Calculated properties

crystal & symmetry & method & interband ε$_{2}$ at 3 eV & interband ε$_{2}$ at 5 eV \\
\hline
Co2NiAl3 & P4/mmm & r²SCAN & 9.0 & 10 \\